Simulation summary

- AgNb [P4/mmm]: LAK cell volume 37.18 Å³, number of formula units Z 1, volume per atom 18.59 Å³
- As2Au2BaPb [P-3m1]: PET-OMAD-S (machine-learned potential) conventional cell volume (6 atoms) 148.5 Å³, volume per atom 24.75 Å³